Simulation summary

TaSiP in P4/nmm, #129 | DFT (r2SCAN) | cell volume V 90.48 Å³ | number of formula units Z 2